{"compound": "In3PSb2", "space_group": "Imm2", "method": "PET-OMat-S (machine-learned potential)", "Hill shear modulus [GPa]": 22.13, "polycrystalline Young's modulus (Hill) [GPa]": 56.76, "Poisson's ratio from the Hill-averaged bulk and shear moduli": 0.282, "hardness (Vickers, empirical estimate) [GPa]": 3.342, "v_L (polycrystal) [km s⁻¹]": 3.741, "transverse elastic wave velocity in the polycrystal [km s⁻¹]": 2.060}
{"compound": "trigonal Zr2Sn3S10", "space_group": "P-3m1", "method": "MACE-MPA-0+D3(BJ) (machine-learned potential)", "Hill shear modulus [GPa]": 27.85, "polycrystalline Young's modulus (Hill) [GPa]": 70.09, "elastic stiffness c11 [GPa]": 149.8, "elastic stiffness c12 [GPa]": 44.94, "elastic stiffness c13 [GPa]": 15.20, "elastic stiffness c33 [GPa]": 52.49}
{"compound": "monoclinic MoRuGe2", "space_group": "P21", "method": "PET-OMAD-S (machine-learned potential)", "Hill shear modulus [GPa]": 94.87, "polycrystalline Young's modulus (Hill) [GPa]": 244.0, "highest Γ-point phonon frequency of the simulation cell [1/cm]": 303.9, "RuGe–MoGe mixing energy (P213 endmembers as reference) [meV per atom]": 18.34, "Poisson's ratio from the Hill-averaged bulk and shear moduli": 0.286, "v_L (polycrystal) [km s⁻¹]": 5.697}
{"compound": "monoclinic InGaAl8As8Sb2", "space_group": "Pm", "method": "MACE-MPA-0+D3(BJ) (machine-learned potential)", "Hill shear modulus [GPa]": 29.87, "polycrystalline Young's modulus (Hill) [GPa]": 79.14, "highest Γ-point phonon frequency of the simulation cell [1/cm]": 367.0, "InAl4As4Sb–GaAl4As4Sb mixing energy (R3m endmembers as reference) [meV per atom]": 0.423, "Poisson's ratio from the Hill-averaged bulk and shear moduli": 0.325, "hardness (Vickers, empirical estimate) [GPa]": 4.511}
{"compound": "rhombohedral SnMo3Se8", "space_group": "R-3", "method": "MACE-MPA-0 (machine-learned potential)", "Hill shear modulus [GPa]": 44.72, "polycrystalline Young's modulus (Hill) [GPa]": 113.5, "elastic stiffness c11 [GPa]": 132.1, "elastic stiffness c12 [GPa]": 49.59, "elastic stiffness c13 [GPa]": 57.69, "elastic stiffness c33 [GPa]": 147.4}
{"compound": "orthorhombic Al4P2AsSb", "space_group": "Pmm2", "method": "PET-MAD-S 1.6+D3(BJ) (machine-learned potential)", "Hill shear modulus [GPa]": 39.06, "polycrystalline Young's modulus (Hill) [GPa]": 98.61, "highest Γ-point phonon frequency of the simulation cell [1/cm]": 406.9, "Poisson's ratio from the Hill-averaged bulk and shear moduli": 0.262, "hardness (Vickers, empirical estimate) [GPa]": 5.898, "v_L (polycrystal) [km s⁻¹]": 6.030}
{"compound": "monoclinic AlInB2PAs3", "space_group": "Cm", "method": "MACE-MPA-0+D3(BJ) (machine-learned potential)", "Hill shear modulus [GPa]": 29.11, "polycrystalline Young's modulus (Hill) [GPa]": 77.73, "highest Γ-point phonon frequency of the simulation cell [1/cm]": 449.9, "Poisson's ratio from the Hill-averaged bulk and shear moduli": 0.335, "hardness (Vickers, empirical estimate) [GPa]": 4.396, "v_L (polycrystal) [km s⁻¹]": 4.988}
{"compound": "cubic LiNbRuSi", "space_group": "F-43m", "method": "DFT (PBEsol)", "Hill shear modulus [GPa]": 95.64, "polycrystalline Young's modulus (Hill) [GPa]": 246.3, "elastic stiffness c11 [GPa]": 272.9, "elastic stiffness c12 [GPa]": 153.9, "elastic stiffness c44 [GPa]": 131.4}
{"compound": "Hg3ZnSe2Te2", "space_group": "R3m", "method": "Stillinger-Weber (force field)", "Hill shear modulus [GPa]": 17.27, "polycrystalline Young's modulus (Hill) [GPa]": 46.32, "elastic stiffness c11 [GPa]": 73.90, "elastic stiffness c12 [GPa]": 37.29, "elastic stiffness c13 [GPa]": 34.60, "elastic stiffness c33 [GPa]": 75.59}
{"compound": "W2Mo2Te7Se", "space_group": "Pm", "method": "rVV10", "Hill shear modulus [GPa]": 25.88, "polycrystalline Young's modulus (Hill) [GPa]": 64.14, "highest Γ-point phonon frequency of the simulation cell [1/cm]": 284.8, "WMoSe4–WMoTe4 mixing energy (P-6m2 endmembers as reference) [meV per atom]": 12.34, "Poisson's ratio from the Hill-averaged bulk and shear moduli": 0.239}
{"compound": "monoclinic Mg2ZrS4", "space_group": "C2/m", "method": "MACE-MPA-0 (machine-learned potential)", "Hill shear modulus [GPa]": 21.56, "polycrystalline Young's modulus (Hill) [GPa]": 54.77, "highest Γ-point phonon frequency of the simulation cell [1/cm]": 358.0, "Poisson's ratio from the Hill-averaged bulk and shear moduli": 0.270, "v_L (polycrystal) [km s⁻¹]": 5.030, "transverse elastic wave velocity in the polycrystal [km s⁻¹]": 2.822}
{"compound": "tetragonal AgGaSe2 (silver selenogallate)", "space_group": "P-4m2", "method": "vdW-DF3-opt2", "Hill shear modulus [GPa]": 15.99, "polycrystalline Young's modulus (Hill) [GPa]": 43.75, "elastic stiffness c11 [GPa]": 81.90, "elastic stiffness c12 [GPa]": 30.03, "elastic stiffness c13 [GPa]": 49.15, "elastic stiffness c33 [GPa]": 80.51}